{"compound": "Be2Ge2PAs3", "space_group": "C2", "method": "SevenNet-0 (machine-learned potential)", "shear modulus (VRH average) [GPa]": 23.93, "Young's modulus (Voigt–Reuss–Hill average) [GPa]": 64.05, "Poisson's ratio (Hill)": 0.338}
{"compound": "YHf2Pd9", "space_group": "P4/mmm", "method": "r2SCAN meta-GGA", "enthalpy of formation [eV per atom]": -0.9}
{"compound": "IrSb2", "space_group": "P21/c", "system": "nitrogen-for-antimony substitution, site 4e at 0.16 0.64 0.32, in the growth that favours it most", "method": "r²SCAN with HSE06 band edges", "remark": "further charges may be stable", "midgap formation energy [eV]": 4.44}
{"compound": "V4Cr2N3", "space_group": "C2", "method": "DFT (PBEsol)", "remark": "without LO-TO splitting", "ω_max(Γ) [1/cm]": 699}
{"compound": "CuBe6", "space_group": "R-3", "method": "r2SCAN meta-GGA", "shear modulus μ [GPa]": 86.4, "E [GPa]": 214}
{"compound": "alpha-LaB3O6", "system": "chlorine-for-oxygen substitution, site 8f at 0.2 0.42 0.5", "method": "r²SCAN with HSE06 band edges", "transition level ε(+1/−1) measured from the VBM [eV]": 4.90, "transition level ε(+1/−1) measured down from the CBM [eV]": 2.49}
{"compound": "Ag2HgGeO4", "space_group": "Fmm2", "method": "r2SCAN meta-GGA", "DOS(E_F) [per eV per atom]": 0.036}
{"compound": "SrFe2OS2", "space_group": "Pmmn", "method": "r2SCAN meta-GGA", "percent change in lattice parameter a per 1% change in volume": 0.28, "axial strain ε_b (%) at a volume strain of 1%": 0.34, "percent expansion of the c axis for 1% volume expansion": 0.38}
{"compound": "ZrCo7", "space_group": "Fm-3m", "method": "DFT (PBEsol)", "electronic density of states near the Fermi level (within about 0.2 eV) [states/eV per atom]": 1.222, "degree of spin polarisation around E_F [%]": -53.88, "shear modulus (VRH average) [GPa]": 82.37, "Young's modulus (Voigt–Reuss–Hill average) [GPa]": 217.0, "c11 [GPa]": 256.7, "c12 [GPa]": 168.7}
{"compound": "Cu2InAlO4", "space_group": "P2/m", "system": "at 4.5 GPa", "method": "mBJ", "CBM effective mass [m_0]": 0.65}
{"compound": "RbNpI2Br6", "space_group": "P-1", "method": "HSE06 hybrid DFT", "theoretical band gap [eV]": 1.1}
{"compound": "MnTa3(PO4)6", "space_group": "P1", "method": "r²SCAN+U", "minimum P–O interatomic distance [Å]": 1.48, "minimum Mn–O interatomic distance [Å]": 1.91, "minimum Ta–O interatomic distance [Å]": 1.93}
{"compound": "GdGa", "space_group": "Cmcm", "method": "r2SCAN meta-GGA", "absorption cross section per unit volume of a small sphere in water from 400 to 700 nm [μm²/μm³]": 17, "absorption cross section per unit volume of a small sphere in water from 700 to 1350 nm [μm²/μm³]": 6.9}
{"compound": "ScAlGe", "space_group": "Cmcm", "method": "r2SCAN meta-GGA", "unscreened plasma energy of the conduction electrons [eV]": 4.07, "lowest principal unscreened plasma frequency [eV]": 3.43, "lowest bulk plasmon energy [eV]": 16.22, "solar absorptance of an opaque sample [%]": 45, "visible light transmittance of a 10 nm film [%]": 20, "width of the photon-energy range with hyperbolic dispersion [eV]": 0.00}
{"compound": "Rb2K2OI2", "space_group": "I4/mmm", "system": "F on O's site, in the growth that favours it most", "method": "r²SCAN+rVV10 with HSE06 band edges", "remark": "further charges may be stable", "formation energy in the +1 charge state with the Fermi level at the valence band maximum [eV]": -1.60, "formation energy in the 0 charge state with the Fermi level at the valence band maximum [eV]": 0.70}
{"compound": "CaMg2FeH8", "space_group": "P-3m1", "method": "HSE06 hybrid DFT", "theoretical smallest direct gap [eV]": 4.18, "theoretical energy gap including spin-orbit interaction [eV]": 3.57}
{"compound": "NiRhP", "space_group": "P-62m", "method": "r2SCAN meta-GGA", "minimum Ni–P interatomic distance [Å]": 2.23, "minimum Rh–P interatomic distance [Å]": 2.31}
{"compound": "SiO2(001) (I-42d)/Tl2PtCl6(100) heterointerface", "method": "r²SCAN+rVV10 with HSE06 band edges", "valence band offset (film relative to the substrate) [eV]": -2.32, "conduction band offset (film relative to the substrate) [eV]": 2.95}
{"compound": "Hf5FeSb2", "space_group": "I4/mcm", "method": "r2SCAN meta-GGA", "d_NN(Fe–Fe) [Å]": 2.75, "d_NN(Hf–Hf) [Å]": 2.75, "minimum Hf–Fe interatomic distance [Å]": 2.76, "minimum Hf–Sb interatomic distance [Å]": 2.88}
{"compound": "GaHTe", "space_group": "Cm", "method": "HSE06 hybrid DFT", "theoretical band gap [eV]": 2.0}
{"compound": "Cs2ThF6", "space_group": "Immm", "system": "at 300 K", "method": "r2SCAN meta-GGA", "single-grain lattice thermal conductivity κ_l (a axis, 100 nm grain) [W m⁻¹ K⁻¹]": 2.0, "lattice contribution to the thermal conductivity along b within one grain of size 100 nm [W m⁻¹ K⁻¹]": 0.97, "intragranular κ_lat along the c axis (grain size 100 nm) [W m⁻¹ K⁻¹]": 0.76}
{"compound": "Zr2Cr4Al3C3", "space_group": "C2/c", "method": "r2SCAN meta-GGA", "C44 [GPa]": 129, "C55 [GPa]": 129, "C66 [GPa]": 137, "C15 [GPa]": -1.6, "C25 [GPa]": -4.2, "C35 [GPa]": -2.1}
{"compound": "Sr2BaPBi", "space_group": "P4/mmm", "method": "AM05", "V/N [Å³ per atom]": 40}
{"compound": "YZnPO", "space_group": "R-3m", "method": "r²SCAN+rVV10", "mass density [g/cm3]": 5.13, "E_hull (compound itself excluded from the hull) [meV per atom]": -47, "cohesive energy [eV per atom]": 5.21}